{"formula": "cesium rubidium sodium selenide (CsRbNa2Se2)", "sg": "P4mm", "xc": "PET-OMat-S+D3(BJ) (machine-learned potential)", "minimum optical phonon frequency ω_min at the Γ point (imaginary modes negative) [1/cm]": 56.79, "average lattice thermal conductivity at 300 K [W/(m K)]": 1.155, "300 K lattice thermal conductivity (LTC) transverse to the c axis [W/(m K)]": 1.313, "c-axis component of the lattice thermal conductivity tensor at 300 K [W/(m K)]": 0.838, "orientation-averaged phonon thermal conductivity at 300 K for isotopically pure material [W/(m K)]": 1.159}
{"formula": "Ag2HgSiTe2Se2", "sg": "C2", "case": "free carriers (electrons)", "xc": "r2SCAN with spin–orbit coupling", "remark": "The undoped crystal's own electrons and holes change the coefficient by 10 μV/K or more up to 10¹⁹ per cm³ at 900 K, and the second set's often at heavier doping and lower temperature too. Those values hang on the gap, and on giving electrons and holes the same relaxation time. r2SCAN usually makes a gap too narrow. HSE06 gives these bands a gap of 0.88 eV", "peak thermoelectric power factor per relaxation time at 300 K [×10¹⁰ W/(m K² s)]": 5.4, "peak thermoelectric power factor per relaxation time at 600 K [×10¹⁰ W/(m K² s)]": 17, "peak thermoelectric power factor per relaxation time at 900 K [×10¹⁰ W/(m K² s)]": 31}
{"formula": "Zr-Rh-Pd compound Zr5Rh4Pd", "sg": "P4/mmm", "xc": "r²SCAN", "bulk modulus K [GPa]": 169}
{"formula": "CaF2", "sg": "Fm-3m", "case": "Y on Ca's site next to interstitial H", "xc": "HSE", "remark": "the host may rearrange around Y_Ca–H_i(-2)", "M_tot (q = -2) [μ_B]": 0}